Calculations on orthorhombic Mg4TiN4 (Cmcm, no. 63) (temperature: 900, bands: hse06, carriers: holes, doping: 19) with AMSET without the carriers' screening of phonons (r2SCAN's bands fitted to HSE06's, with spin-orbit coupling) yield a p-type Seebeck coefficient S (10¹⁹ cm⁻³, 900 K, AMSET) of 618 μV/K, a peak thermoelectric power factor (PF) for holes calculated with AMSET at 900 K of 6.9 μW/(cm K²), a (S²σ)_max for hole doping along the highest-PF axis (AMSET, T = 900 K) of 11.4 μW/(cm K²), a ratio of the maximum p-type power factor along the best axis to the worst-axis power factor at the same carrier concentration (AMSET, 900 K) of 2.6 and a figure of merit zT at 900 K and optimal hole doping, using an assumed value of κ_l of 0.54.
Calculations on rhombohedral AgCu3O2 (R-3m, no. 166) (temperature: 900, bands: hse06, carriers: holes, doping: 19) with AMSET without the carriers' screening of phonons (r2SCAN's bands fitted to HSE06's, with spin-orbit coupling) yield a p-type Seebeck coefficient S (10¹⁹ cm⁻³, 900 K, AMSET) of 573 μV/K, a peak thermoelectric power factor (PF) for holes calculated with AMSET at 900 K of 16.3 μW/(cm K²), a (S²σ)_max for hole doping along the highest-PF axis (AMSET, T = 900 K) of 20.0 μW/(cm K²), a ratio of the maximum p-type power factor along the best axis to the worst-axis power factor at the same carrier concentration (AMSET, 900 K) of 2.2 and a figure of merit zT at 900 K and optimal hole doping, using an assumed value of κ_l of 0.84.